Simulation summary

PET-OMat-S (machine-learned potential) run on Gd3Pd3AlGa2 in Amm2 finished: cell volume = 370.4 Å³, number of atoms in the cell = 18